Within HSE06 hybrid DFT, the Cu(Si) defect in melt-quenched amorphous O-La-Si (18.2 at.% La and 18.2 at.% Si, balance O) (mean over sites) (remark: this method failed its lab check; a learned potential made the glass) is found to have a U_eff (q = -2) of 1.77 eV.
The Ge(Al) defect in melt-quenched amorphous O-Zr-Al (18.2 at.% Zr and 18.2 at.% Al, balance O) (mean over sites) was studied in HSE06 hybrid DFT (remark: this method failed its lab check; a learned potential made the glass), where its U_eff (q = 0) equals -1.43 eV.